Simulation summary

Formula	Symmetry	Theory	Total spin magnetisation (μ₀M_spin) [T]
Cs₂Cu₂CrS₄ (cesium copper chromium sulfide)	P4₂/mcm	r²SCAN+SOC	0.11
Na₂Cu(SeO₄)₂	P-1	r²SCAN+SOC	0.06